With r2SCAN, we obtain for trigonal iron(II) sulfide (P321, #150) a formation energy from the elements of -0.49 eV/atom. Experimentally, FeS (pyrrhotite-α) has a formation enthalpy of -0.5182 eV/atom (298 K).